DFT results

r2SCAN+rVV10 with HSE06 band edges gives a vacancy on the nitrogen sublattice (VN) in ThNBr (thorium nitride bromide) in P4/nmm (remark: further charges may be stable) an unpaired electron count at charge +3 of 0.00, an unpaired electron count at charge +2 of 1 and an unpaired electron count at charge +1 of 0.00.

HSE06 gives Ag2CaSe2 in P-3m1 (on the lattice of SrAg2Se2) a theoretical min. direct gap of 1.431 eV.

HSE06 predicts that PbSn4Si3 in R3m has an atomic volume of 29.7 Å³ per atom.

r2SCAN gives a configurationally random alloy of Gd0.5Er0.5PdSi in Pmmn an alloy mixing energy E_mix of 3.2 meV per atom, a solid-solution interaction parameter W of 0.038 eV per shared site, a D_calc of 8.80 g/cm3 and a relative volume of mixing ΔV_mix/V_Vegard of 0.0 %.

HSE06 gives ordered Cu2Sn0.5Si0.5S3 in Cm (-1.2% biaxial strain in the (001) plane) (remark: without LO-TO splitting) an ω_max(Γ) of 555 cm⁻¹.

PET-OMAD-S (machine-learned potential) predicts that Sc6PtAl2 in P-62m (on the lattice of Hf6PtAl2) has a lowest Γ-point phonon frequency excluding acoustic modes (imaginary reported as negative) of 88.04 cm⁻¹.

r2SCAN+D3(BJ)-ATM gives Na2ZrF6 (disodium hexafluorozirconate) in P-62m a lowest Γ-point phonon frequency excluding acoustic modes (imaginary reported as negative) of 63.91 cm⁻¹, an average electronic part of the relative permittivity of 2.341, a directionally averaged long-wavelength refractive index of 1.530 and a birefringence n_∥ − n_⊥ relative to the optic axis of 0.049.

HSE06 gives YPdAs in P63mc a theoretical energy band gap of 0.00 eV.